{"formula": "rhombohedral Zr₂CO", "sg": "R-3m", "xc": "r²SCAN", "states at the Fermi level per eV per atom of its element (Zr 4d)": 0.43, "states at the Fermi level per eV per atom of its element (C 2p)": 0.061, "states at the Fermi level per eV per atom of its element (O 2p)": 0.075}
{"formula": "Hf-terminated orthorhombic perovskite-structured SrHfO₃ (101) covered by Co (0001)", "xc": "r2SCAN+rVV10", "remark": "this method failed a lab check: a work of adhesion's change between two substrates", "work of separation [J/m²]": 1.60, "work of adhesion (at most twice the metal's surface energy) [J/m²]": 1.60, "contact angle [degrees]": 112}
{"formula": "cubic Ca₃Al₂Si₃O₁₂", "sg": "Ia-3d", "case": "N on the O site", "xc": "r2SCAN with HSE06 band edges", "zero phonon line (electron capture at charge 0) [eV]": 3.82, "relaxation energy (electron capture at charge 0) [eV]": 1.28, "mean phonon energy (electron capture at charge 0) [meV]": 82, "lower bound on the Huang Rhys factor (electron capture at charge 0)": 15.6, "classical barrier to nonradiative capture (electron capture at charge 0) [eV]": 1.26, "emission peak if radiative (electron capture at charge 0) [eV]": 2.54}
{"formula": "Im-3m Na(110) on Pm-3m Ti3AlN(110), fit 4", "xc": "r2SCAN+rVV10", "work of separation [J/m²]": 1.22, "shortest distance across [Å]": 2.54, "contact potential [eV]": 0.0120}
{"formula": "Y3InN", "sg": "Pm-3m", "case": "+2.25% biaxial strain in the (001) plane, other dimensions held", "xc": "r²SCAN", "calculated band gap [eV]": 0.00}
{"formula": "triclinic CsLiCdO₂", "sg": "P-1", "xc": "HSEsol", "calculated smallest direct gap [eV]": 2.919}
{"formula": "Fm-3m HfN(100) on P-3m1 HfSe2(0001)", "xc": "r2SCAN+rVV10", "shortest distance across [Å]": 2.76, "interface dipole [eV]": -2.81}
{"formula": "cubic Sr₂Sn", "sg": "Fm-3m", "case": "under 2 GPa", "xc": "WC", "calculated band gap [eV]": 0.38}